Simulation summary

With r²SCAN, we obtain for Cu2AsO4 (I41/amd) (remark: metallic, and in good metals electrons carry most of the heat) a Pugh's ductility index (B/G) of 2.95, a P-wave velocity V_P of 4.66 km/s, a v_t of 2.25 km/s, a mean acoustic wave velocity of 2.53 km/s, a Θ_D of 336 K and a lower limit of lattice thermal conductivity of 1.0 W/(m K).